- SrMgIn<sub>2</sub>I<sub>6</sub> (strontium magnesium indium iodide) in R3, rhombohedral: r2SCAN+rVV10 mean Bader atomic volume of strontium 20.3 Å³, mean Bader atomic volume of magnesium 6.6 Å³, mean Bader atomic volume of indium 35.0 Å³, mean Bader atomic volume of iodine 52.5 Å³